Simulation summary

At the WC level, HfGeO$_{4}$ (space group Cmmm) shows a unit cell volume (Z = 2) of 133.5 Å³.
At the HSE06 hybrid DFT level, InBiSeS$_{2}$ (space group Pnma) shows a conventional cell volume of 520.6 Å³, a number of atoms in the cell of 20 and a volume per atom of 26.03 Å³.
According to PBE+D3(BJ), Ti2S3Se (space group P-3m1) has a unit-cell volume of 223.2 Å³ and a number of atoms in the cell of 12.
According to r2SCAN meta-GGA, PtZrSc$_{2}$O (space group P4/mmm) has a unit cell volume of 81.50 Å³ and a number of formula units Z of 1.